crystal  space group  system  theory  remark  result
Ta2CoNi  Pmmm  -  PBEsol  -  lowest q = 0 optical phonon frequency ν_opt (minus sign if imaginary) 68.29 1/cm; total EPC strength λ 0.652; mean free path l_e of conduction electrons at 300 K 3.442 nm
tetragonal Ru₂AlSi  #123  (1,1) superlattice  r²SCAN  -  cell volume per atom 12.7 Å³ per atom
trigonal AlWCAs  #156  -  PBE  -  formation energy from the elements 0.32 eV per atom
HgNiF6  R-3m  temperature: 300  PET-OMat, anharmonic (SCPH) (on a structure that the potential relaxed and DFT didn't)  -  minimum static SCPH frequency in the supercell at 300 K with a machine-learning interatomic potential -32 1/cm; static frequency of the softest cell-doubling mode at 300 K (SCPH, machine-learned potential) -16 1/cm; σ^A(300 K) from SCPH using an ML potential 1.4
orthorhombic Er₅Si₂Sb₂  #64  -  LDA  4f moments left out  total magnetic moment per atom 0.00 μ_B/atom
CsAuI2Cl  I4/mmm  -  HSE06  -  calculated band-gap energy 1.01 eV
2H-AgGaO2  P63/mmc  -  PBEsol  -  elastic stiffness constant C33 437.9 GPa; elastic stiffness constant C44 16.41 GPa; ν (Hill average) 0.357
Ta4O5  Cmmm  -  r²SCAN  -  cell volume per atom 12.2 Å³ per atom
orthorhombic RbNaMo₃O₁₀  #62  -  r²SCAN  -  formation energy from the elements -2.19 eV per atom
GaAlHfS5  P-3m1  -  r2SCAN+rVV10  -  formation energy from the elements -1.31 eV per atom
orthorhombic Co₂PbSb₃O₈  #40  -  PBE+U  -  total magnetic moment per atom 0.00 μ_B/atom
rhombohedral Bi₂CdTe₄  #166  -  r2SCAN+rVV10  without LO-TO splitting  top zone-centre optical mode 146 1/cm